evGW0 run on Zn8Be8Ge15RuN32 (No. 81) finished: computed band gap = 2.6 eV